First-principles data

When Cd5STe3Se (P1) is calculated with BEEF-vdW, the conventional cell volume (10 atoms) is 335.0 Å³ and the volume per atom is 33.50 Å³.